First-principles data

| formula | space group | functional | remark | enthalpy of formation [eV atom⁻¹] | experiment |
|---|---|---|---|---|---|
| CsRbHg2Bi2 | P4mm, #99 | GGA-PBEsol | - | -0.3 | - |
| Zr3Rh2IrAl3 | P-62m, #189 | r²SCAN | - | -0.9 | - |
| ZnPdF6 | R-3, #148 | r²SCAN | - | -1.9 | - |
| SrO2 | Cmcm, #63 | MACE-MPA-0 (machine-learned potential) | doubtful: it relaxed to a cell whose proportions differ from the given one's by over 8% | -2.1 | SrO2 (I4/mmm): formation enthalpy -151.71 kcal/mol |